Calculated properties

LDA gives monoclinic TaRh in P2$_1$/m (remark: doubtful: it includes the strain energy of another functional's geometry) a ΔE relative to P4/mmm of 15.92 meV/atom.